DFT results

We ran r2SCAN+rVV10 on La8Ge3AsTe4 (R-3m) and found that its EF-referenced center of mass of the occupied Ge 4p partial DOS is -1.18 eV, its As 4s electron count per atom (filled states) is 1.5, its EF-referenced center of mass of the occupied As 4s partial DOS is -10.31 eV, its As 4p electron count per atom (filled states) is 3.8, its EF-referenced center of mass of the occupied As 4p partial DOS is -2.31 eV and its Te 5s electron count per atom (filled states) is 1.6.
We ran DFT-r2SCAN on V2MnLi2S6 (C2/m) and found that its formation energy is -1.20 eV atom⁻¹.
We ran MACE-MPA-0 (machine-learned potential) on ZnPb3S3Se (R3m) and found that its formation energy is -0.48 eV atom⁻¹.
When Co3Fe4 (C2/m) is calculated with DFT-r2SCAN, the bulk modulus is 196 GPa.
We ran DFT-r2SCAN on the (0001) facet of omega-hafnium (a half layer of Hf termination above 2 Hf) and found that its average surface stress (fxx + fyy)/2 (positive in tension) is 1.2 N/m.
When holes in luzonite (Cu3AsS4) is calculated with HSE06 with spin–orbit coupling, the maximum S²σ/τ at 300 K is 19 ×10¹⁰ W/(m K² s), the maximum S²σ/τ at 600 K is 52 ×10¹⁰ W/(m K² s) and the maximum S²σ/τ at 900 K is 87 ×10¹⁰ W/(m K² s).
When Sn vacancy in Ga4SnSb2Se (I-42m) (in the growth that favours it most) is calculated with r2SCAN+rVV10 with HSE06 band edges, the E_f(q = +2, EF = E_VBM) is 2.70 eV, the E_f(q = 0, EF = E_VBM) is 2.21 eV, the E_f(q = -1, EF = E_VBM) is 2.21 eV, the E_f(q = -2, EF = E_VBM) is 2.53 eV, the E_f(q = -3, EF = E_VBM) is 3.63 eV and the E_f(q = -4, EF = E_VBM) is 4.65 eV.
We ran r2SCAN with HSE06 band edges on a magnesium dopant on a gallium site in yttrium gallium garnet (Y3Ga5O12) (Ia-3d) (Wyckoff site 16a, x = 0, y = 0, z = 0) (remark: further charges may be stable) and found that its (0/-) charge transition level above the VBM is 1.12 eV and its (0/-) charge transition level below the CBM is 4.23 eV.
When SnNi5As (P4/mmm) is calculated with DFT-r2SCAN, the partial DOS of Ni 3d states at EF per eV and Ni atom is 0.74, the partial DOS of Sn 5s states at EF per eV and Sn atom is 0.028, the partial DOS of Sn 5p states at EF per eV and Sn atom is 0.47, the partial DOS of As 4s states at EF per eV and As atom is 0.061 and the partial DOS of As 4p states at EF per eV and As atom is 0.35.
When AlWNb (Imma) is calculated with DFT (LDA), the density of states within about 0.2 eV of the Fermi energy is 0.658 states/eV per atom.
We ran r2SCAN with spin–orbit coupling on VCrO2Br2 (Pmm2) and found that its local orbital moment on Cr for spin quantisation along the a axis is -0.014 μB, its local orbital moment on V for spin quantisation along the a axis is -0.033 μB, its orbital magnetic moment of chromium with spins along the b axis is -0.013 μB and its orbital magnetic moment of vanadium with spins along the b axis is -0.027 μB.
When InZnHfSc (P4mm) is calculated with DFT-r2SCAN, the theoretical energy gap is 0.00 eV.